Co3Li4TeO8 in R-3m by PBE+U (remark: another spin order may be lower) => total spin moment per formula unit 8.99 μB
Bi4CsSe7 in C2/m by r²SCAN+rVV10 => magnetic moment 0.00 μB per formula unit
Ta6Sc5N12 in R-3m by DFT (PBEsol) => total spin moment per formula unit 0.00 μB
TiY2N2 in Cmm2 by r2SCAN meta-GGA => total magnetic moment per formula unit 0.00 Bohr magnetons
RhRb2O2 in C2/m by r2SCAN meta-GGA (remark: the magnetic order is undecided) => total magnetic moment per formula unit 0.00 Bohr magnetons
Pd4Lu3 in R-3 by r²SCAN+rVV10 => net magnetic moment 0.00 μB per formula unit
Mg41Ce5 in I4/m by r2SCAN meta-GGA => net moment per formula unit 6.00 μB
GaZn7La2 in P4mm by r2SCAN meta-GGA => net magnetic moment 0.00 μB per formula unit
OsTc2C in P-3m1 by r2SCAN meta-GGA => magnetic moment 0.00 μB per formula unit
EuPd2P2 in I4/mmm by r2SCAN meta-GGA => magnetic moment per formula unit 0.00 μB
VTa2O7 in C2/c by r²SCAN+U+rVV10 (remark: the magnetic order is undecided) => total spin moment 1.0 μB per formula unit
CoAg2I4 in I-42m by r²SCAN+U+rVV10 => total spin moment 0.00 μB/formula unit